Calculated properties

- Cu2GeTe4 (I-42m): r2SCAN+rVV10 interband contribution to ε2 at 0.5 eV 44, interband contribution to ε2 at 0.75 eV 26, interband contribution to ε2 at 1 eV 13, interband contribution to ε2 at 1.25 eV 6.8, interband contribution to ε2 at 1.5 eV 5.6, interband contribution to ε2 at 2 eV 4.2
- SrPd4Sn12 (Im-3): r²SCAN interband contribution to ε2 at 3 eV 12, interband contribution to ε2 at 5 eV 4.8
- MgBi2 (Cmcm): r2SCAN+rVV10 interband contribution to ε2 at 0.5 eV 16, interband contribution to ε2 at 0.75 eV 23, interband contribution to ε2 at 1 eV 32, interband contribution to ε2 at 1.25 eV 37, interband contribution to ε2 at 1.5 eV 25, interband contribution to ε2 at 2 eV 16
- U3Fe2Ge7 (Cmmm): r²SCAN interband contribution to ε2 at 0.5 eV 51, interband contribution to ε2 at 0.75 eV 40, interband contribution to ε2 at 1 eV 31, interband contribution to ε2 at 1.25 eV 28, interband contribution to ε2 at 1.5 eV 26, interband contribution to ε2 at 2 eV 21
- YHf3Pd12 (P4/mmm): r²SCAN interband contribution to ε2 at 0.5 eV 6.2, interband contribution to ε2 at 0.75 eV 3.5, interband contribution to ε2 at 1 eV 5.1, interband contribution to ε2 at 1.25 eV 6.7, interband contribution to ε2 at 1.5 eV 11, interband contribution to ε2 at 2 eV 30
- PdAl6Si2 (P-62m): r²SCAN interband contribution to ε2 at 3 eV 24, interband contribution to ε2 at 5 eV 4.6
- ErPt2Si2 (P4/nmm): r²SCAN interband contribution to ε2 at 0.5 eV 41, interband contribution to ε2 at 0.75 eV 21, interband contribution to ε2 at 1 eV 17, interband contribution to ε2 at 1.25 eV 18, interband contribution to ε2 at 1.5 eV 18, interband contribution to ε2 at 2 eV 11
- Ca5Pd4In (P4/mmm): r²SCAN interband contribution to ε2 at 3 eV 4.5, interband contribution to ε2 at 5 eV 3.9
- Nb2VSi6 (C222): r²SCAN interband contribution to ε2 at 3 eV 20, interband contribution to ε2 at 5 eV 20
- Mg2Au6Sn (C2/m): r²SCAN interband contribution to ε2 at 0.5 eV 116, interband contribution to ε2 at 0.75 eV 69, interband contribution to ε2 at 1 eV 45, interband contribution to ε2 at 1.25 eV 31, interband contribution to ε2 at 1.5 eV 24, interband contribution to ε2 at 2 eV 16
- CaZn6Ga6 (Immm): r²SCAN interband contribution to ε2 at 3 eV 13, interband contribution to ε2 at 5 eV 2.6
- Ba5P5I3 (C2/m): r2SCAN+rVV10 interband contribution to ε2 at 0.5 eV 0.09, interband contribution to ε2 at 0.75 eV 0.01, interband contribution to ε2 at 1 eV 0.17, interband contribution to ε2 at 1.25 eV 1.9, interband contribution to ε2 at 1.5 eV 1.3, interband contribution to ε2 at 2 eV 1.7
- Sr2NiPtN (P4/mmm): r²SCAN interband contribution to ε2 at 0.5 eV 17, interband contribution to ε2 at 0.75 eV 8.9, interband contribution to ε2 at 1 eV 9.9, interband contribution to ε2 at 1.25 eV 11, interband contribution to ε2 at 1.5 eV 11, interband contribution to ε2 at 2 eV 11
- La3AgIn3Ge2 (P-62m): r²SCAN interband contribution to ε2 at 0.5 eV 42, interband contribution to ε2 at 0.75 eV 52, interband contribution to ε2 at 1 eV 36, interband contribution to ε2 at 1.25 eV 34, interband contribution to ε2 at 1.5 eV 27, interband contribution to ε2 at 2 eV 24
- NiSnTe (Pmn21): r²SCAN interband contribution to ε2 at 0.5 eV 20, interband contribution to ε2 at 0.75 eV 9.4, interband contribution to ε2 at 1 eV 17, interband contribution to ε2 at 1.25 eV 24, interband contribution to ε2 at 1.5 eV 37, interband contribution to ε2 at 2 eV 36
- CoIr (R-3m): r²SCAN interband contribution to ε2 at 0.5 eV 116, interband contribution to ε2 at 0.75 eV 95, interband contribution to ε2 at 1 eV 69, interband contribution to ε2 at 1.25 eV 52, interband contribution to ε2 at 1.5 eV 45, interband contribution to ε2 at 2 eV 31
- C14 HfFe2: r²SCAN interband contribution to ε2 at 0.5 eV 30, interband contribution to ε2 at 0.75 eV 47, interband contribution to ε2 at 1 eV 37, interband contribution to ε2 at 1.25 eV 33, interband contribution to ε2 at 1.5 eV 34, interband contribution to ε2 at 2 eV 30
- LaY5P6 (C2/m): r²SCAN interband contribution to ε2 at 0.5 eV 0.29, interband contribution to ε2 at 0.75 eV 4.8, interband contribution to ε2 at 1 eV 9.1, interband contribution to ε2 at 1.25 eV 9.5, interband contribution to ε2 at 1.5 eV 9.8, interband contribution to ε2 at 2 eV 9.6
- NbNiRu (Amm2): r²SCAN interband contribution to ε2 at 0.5 eV 60, interband contribution to ε2 at 0.75 eV 65, interband contribution to ε2 at 1 eV 58, interband contribution to ε2 at 1.25 eV 53, interband contribution to ε2 at 1.5 eV 48, interband contribution to ε2 at 2 eV 41
- Ba3ZrRu2O9 (P6_3/mmc): r²SCAN interband contribution to ε2 at 0.5 eV 4.4, interband contribution to ε2 at 0.75 eV 1.7, interband contribution to ε2 at 1 eV 4.1, interband contribution to ε2 at 1.25 eV 3.1, interband contribution to ε2 at 1.5 eV 2.4, interband contribution to ε2 at 2 eV 5.1
- NiPdNbTe3 (P2_1/m): r2SCAN+rVV10 interband contribution to ε2 at 3 eV 11, interband contribution to ε2 at 5 eV 7.4
- Li2LaTa2O7 (I4/mmm): r²SCAN interband contribution to ε2 at 3 eV 0.09, interband contribution to ε2 at 5 eV 0.20
- LaRhGeO (P4/nmm): r²SCAN interband contribution to ε2 at 0.5 eV 0.62, interband contribution to ε2 at 0.75 eV 0.17, interband contribution to ε2 at 1 eV 4.9, interband contribution to ε2 at 1.25 eV 11, interband contribution to ε2 at 1.5 eV 12, interband contribution to ε2 at 2 eV 15
- CaPd4CuSn2 (R-3m): r²SCAN interband contribution to ε2 at 3 eV 7.3, interband contribution to ε2 at 5 eV 5.3
- BaPd2BiAs (P2_1/m): r²SCAN interband contribution to ε2 at 0.5 eV 49, interband contribution to ε2 at 0.75 eV 34, interband contribution to ε2 at 1 eV 30, interband contribution to ε2 at 1.25 eV 26, interband contribution to ε2 at 1.5 eV 15, interband contribution to ε2 at 2 eV 8.4
- La2RhIn3 (Pmm2): r²SCAN interband contribution to ε2 at 0.5 eV 54, interband contribution to ε2 at 0.75 eV 39, interband contribution to ε2 at 1 eV 30, interband contribution to ε2 at 1.25 eV 23, interband contribution to ε2 at 1.5 eV 24, interband contribution to ε2 at 2 eV 15
- rock salt ThN (Fm-3m): r²SCAN interband contribution to ε2 at 3 eV 1.2, interband contribution to ε2 at 5 eV 5.2
- PrNi2Sb2 (P4/nmm): r²SCAN interband contribution to ε2 at 0.5 eV 50, interband contribution to ε2 at 0.75 eV 46, interband contribution to ε2 at 1 eV 25, interband contribution to ε2 at 1.25 eV 20, interband contribution to ε2 at 1.5 eV 21, interband contribution to ε2 at 2 eV 18
- MnPdCuGa (F-43m): r²SCAN interband contribution to ε2 at 0.5 eV 32, interband contribution to ε2 at 0.75 eV 20, interband contribution to ε2 at 1 eV 7.2, interband contribution to ε2 at 1.25 eV 5.5, interband contribution to ε2 at 1.5 eV 14, interband contribution to ε2 at 2 eV 7.0
- EuPd3S4 (Pm-3n): r²SCAN interband contribution to ε2 at 3 eV 9.8, interband contribution to ε2 at 5 eV 5.3
- La2MgAu4Al3 (P-4m2): r²SCAN interband contribution to ε2 at 0.5 eV 94, interband contribution to ε2 at 0.75 eV 41, interband contribution to ε2 at 1 eV 30, interband contribution to ε2 at 1.25 eV 25, interband contribution to ε2 at 1.5 eV 19, interband contribution to ε2 at 2 eV 14
- Pr5Bi3 (P63/mcm): r2SCAN+rVV10 interband contribution to ε2 at 0.5 eV 25, interband contribution to ε2 at 0.75 eV 12, interband contribution to ε2 at 1 eV 11, interband contribution to ε2 at 1.25 eV 15, interband contribution to ε2 at 1.5 eV 17, interband contribution to ε2 at 2 eV 11